Ni3PtSi4 [Pm]; r²SCAN; Fermi-level DOS projected onto Ni 3d orbitals (per eV per Ni atom) 0.29; Fermi-level DOS projected onto Pt 5d orbitals (per eV per Pt atom) 0.15; Fermi-level DOS projected onto Si 3p orbitals (per eV per Si atom) 0.19
Sr2PdZn3Ga4 [P-4m2, No. 115]; r²SCAN; Fermi-level DOS projected onto Sr 4d orbitals (per eV per Sr atom) 0.54; Fermi-level DOS projected onto Pd 4d orbitals (per eV per Pd atom) 0.30; Fermi-level DOS projected onto Zn 3d orbitals (per eV per Zn atom) 0.014; Fermi-level DOS projected onto Ga 4s orbitals (per eV per Ga atom) 0.059; Fermi-level DOS projected onto Ga 4p orbitals (per eV per Ga atom) 0.55
EuGe2VO7 [C2, No. 5]; r2SCAN+U; Fermi-level DOS projected onto Eu 5d orbitals (per eV per Eu atom) 0.016; Fermi-level DOS projected onto Eu 4f orbitals (per eV per Eu atom) 1.86; Fermi-level DOS projected onto Ge 4s orbitals (per eV per Ge atom) 0.003; Fermi-level DOS projected onto Ge 4p orbitals (per eV per Ge atom) 0.008; Fermi-level DOS projected onto V 3d orbitals (per eV per V atom) 0.88; Fermi-level DOS projected onto O 2p orbitals (per eV per O atom) 0.050
Sr2Au2Pb [Cmmm]; r²SCAN; Fermi-level DOS projected onto Sr 4d orbitals (per eV per Sr atom) 0.39; Fermi-level DOS projected onto Au 5d orbitals (per eV per Au atom) 0.053; Fermi-level DOS projected onto Pb 6s orbitals (per eV per Pb atom) 0.032; Fermi-level DOS projected onto Pb 6p orbitals (per eV per Pb atom) 0.91